formula, symmetry, theory, remark, highest zone-center phonon frequency [cm-1]
Sr₂PbS₃, P3̄m1, PET-MAD-S 1.6 (machine-learned potential), without LO-TO splitting, 261
La2PtNiB2N2, P-4m2, HSE06 hybrid DFT, without LO-TO splitting, 1064
MgAgIn, F4̄3m, GGA-PBEsol, without LO-TO splitting, 198
Au₂CuSn, P4/mmm, HSE06 hybrid DFT, without LO-TO splitting, 140